Simulation summary

With r²SCAN+rVV10, we obtain for C$_{13}$H$_{11}$N$_3$O$_7$ [P2$_1$] a cell volume of 644.6 Å³ and a number of formula units Z of 2.

Calculations on In1 Ir2 Sc1 [Fm$\bar{3}$m] with r²SCAN yield a cell volume (16 atoms) of 264.2 Å³ and a volume per atom of 16.51 Å³.

Calculations on gallium monoxide [Pnnm] with r²SCAN+rVV10 yield a cell volume (Z = 4) of 119.4 Å³.

With r²SCAN, we obtain for Cu1 In3 P2 S2 [P$\bar{4}$m2] a cell volume of 187.7 Å³, a number of formula units Z of 1 and a volume per atom of 23.46 Å³.

With HSE06, we obtain for ordered Ba$_{0.25}$Sr$_{0.75}$O$_2$ [Fmmm] a cell volume (48 atoms) of 766.8 Å³.

Calculations on ZrNbSi2Sb2 [P4mm] with PBEsol yield a cell volume (6 atoms) of 112.8 Å³.

Calculations on HfZr3Se8 [P-42m] with PBE yield a cell volume of 289.5 Å³ and a number of atoms in the cell of 12.

With r²SCAN+rVV10, we obtain for ThAs [Fm-3m] a cell volume (8 atoms) of 215.2 Å³ and a volume per atom of 26.90 Å³.

With r²SCAN, we obtain for Ag1 Cu1 Ni1 Sn1 [Pmm2] (remark: doubtful: it relaxed to a cell whose proportions differ from the given one's by over 8%) a cell volume of 120.7 Å³ and a number of atoms in the cell of 8.

Calculations on potassium alanate [P4$_2$/nmc] with HSE06 yield a cell volume of 200.2 Å³ and a number of atoms in the cell of 12.

Calculations on V7Cr [P-4m2] with HISS yield a cell volume (8 atoms) of 103.2 Å³ and a volume per atom of 12.90 Å³.

With vdW-DF-C09, we obtain for Cd3 S1 Te2 [Cmc2$_1$] a cell volume (Z = 4) of 744.5 Å³ and a volume per atom of 31.02 Å³.

Calculations on Ir1 Sb1 Zr1 [F$\bar{4}$3m] with SCAN yield a cell volume of 246.9 Å³ and a number of atoms in the cell of 12.

Calculations on Cd1 Ti2 [P6$_3$/mmc] with MS1 yield a cell volume (Z = 2) of 110.7 Å³.

With r²SCAN, we obtain for NiAg7 [Fm-3m] a cell volume (Z = 4) of 524.8 Å³.

Calculations on CoSnO3 [R3c] with PBE (remark: not the ground state) yield a cell volume (hexagonal axes) of 348.7 Å³, a number of formula units Z of 6 and a volume per atom of 11.62 Å³.